AFQMC on cohesion (with the RPA's size correction) gives NaCl-type SrO an E_coh (AFQMC) of 5.22 eV/atom and a fraction of the cohesive energy due to electron correlation of 36.2 %. Experiment gives it a cohesive energy of 239.8 kcal/mol.

PBEsol predicts that Al₅PBi₂Sb₂ (space group #160) (+1.6% biaxial strain in the (0001) plane, other dimensions held) has a lowest zone-center optical phonon frequency (negative if imaginary) of 28.47 cm⁻¹.

PET-OMat-S (machine-learned potential) predicts that PtCu (space group Pm-3m) has a mean atomic volume of 13.7 A^3/atom.

HSE06+BSE predicts that Zr₃TiO₈ (space group #215) has an EB of the lowest-lying direct exciton of 0.572 eV, an excitation energy of the lowest-lying bright excitonic state of 4.658 eV and a n(589 nm) with excitonic effects of 2.355.

r2SCAN gives MgNb2Ir3 (space group P4/mmm) an optical dielectric constant (real part, 633 nm) of 7.1 and a dielectric loss factor ε″ at 633 nm wavelength of 26.

r2SCAN predicts that Cd₄SrO₅ (space group #87) has a lowest zone-center optical phonon frequency (negative if imaginary) of 109.1 cm⁻¹, a mean high-frequency relative permittivity of 5.257 and a directionally averaged long-wavelength refractive index of 2.293.

r2SCAN gives Ba2LaIrO6 (space group Fm-3m) an E_f of -2.53 eV/atom.

r2SCAN predicts that NZP-type RbHf₂(PO₄)₃ has a size of the Hf NMR quadrupolar coupling CQ of 464 MHz, a highest NQR transition frequency for Hf of 99.4 MHz, an electric field gradient (EFG) Vzz at phosphorus nuclei of -0.57 ×10²¹ V/m² and a phosphorus electric field gradient (EFG) asymmetry parameter of 0.83.

r2SCAN predicts that a neutral Ge monovacancy in Mg₂Ir₅GeB₂ (space group #127) (Ge-rich) has a formation energy before geometry optimization of 1.91 eV and a total moment difference (final − initial) of 0.0 μB.

HSE06 gives a pair made of As replacing Si and P replacing C in 4H-SiC (remark: As_Si–P_C(0) can rearrange into a lower defect) a pairing energy for Fermi level at the conduction band minimum (isolated defects minus complex) of 0.72 eV and a pairing energy for neutral defects (isolated defects minus complex) of 0.72 eV.

r2SCAN+U gives Sr₂MnHfO₆ (space group #87) an in-plane (ab) hole effective mass of 2.8 m0 and a mh* along c of 1.2 m0.

r2SCAN predicts that RhPTe (space group P21/c) has a density of states effective mass for electrons of 1.3 m0, an effective density of states at the conduction band edge at 300 K of 3.8e+19 cm⁻³, a ΔE to next CB of 0.00 eV, a valence-band hole effective mass of 0.33 m0, a mh* (DOS) of 0.60 m0 and a 300 K effective density of valence-band states NV of 1.2e+19 cm⁻³.

SOGGA predicts that Hf₁₁ZrFe₂Ni₂ (space group #38) (remark: doubtful: it includes the strain energy of another functional's geometry) has a mixing enthalpy with respect to I4/mmm Hf₆FeNi and I4/mmm Zr₆FeNi of -4.021 meV/atom.

PET-OMat-S (machine-learned potential) gives Ta3MoO6 (space group R3) (on the lattice of V3MoO6) a lowest zone-center optical phonon frequency (negative if imaginary) of -82.62 cm⁻¹.

r2SCAN+rVV10 predicts that AuI₃ (space group #2) has a calculated direct band gap with SOC of 0.59 eV.

r2SCAN+rVV10 predicts that C16H14NPS2 (space group Pc) has an avg. Bader vol. (C) of 11.3 Å³, an avg. Bader vol. (H) of 6.7 Å³, an avg. Bader vol. (P) of 18.9 Å³, an avg. Bader vol. (N) of 11.6 Å³ and an avg. Bader vol. (S) of 28.8 Å³.

PBEsol predicts that ZrInSi₂ (space group #123) (remark: without LO-TO splitting) has a maximum zone-center phonon frequency (no LO-TO splitting) of 249 cm⁻¹.

PBEsol predicts that Fe₆AlSn (space group #123) has a magnetization M of 1.47 μ_B/atom.

r2SCAN predicts that IrNiSn₄ (space group #166) has a ρ of 9.653 g/cm^3, an avg. NN distance rNN of 2.704 Å, a lattice parameter a of 4.461 Å, a lattice constant c of 21.73 Å and an average of the 8 shortest interatomic distances from the Ir site of 2.744 Å.

HSE06 predicts that Ta₄GeS₇ (space group #8) (close pair) has a density of states N(E) averaged over approximately EF ± 0.4 eV of 0.412 states/eV per atom.

r2SCAN gives SiC₀.₈₆₈N₀.₇₆₃ glass (ρ = 2.188 g/cm³) (remark: a learned potential made the glass) a static relative permittivity of 9.374.

r2SCAN, Reuss's bound at 300 K predicts that SrLaMnNbO₆ (space group #7) has a bulk modulus (Reuss bound) at 300 K calculated with r²SCAN of 140.9 GPa.

r2SCAN gives SrRuIn₄ (space group #63) a Bader partial charge averaged over Sr sites of 1.34 e, a Bader partial charge averaged over Ru sites of -0.99 e and a Bader partial charge averaged over In sites of -0.09 e.

r2SCAN predicts that TbB2C2 (space group P4/mbm) has an E_f of -0.55 eV/atom.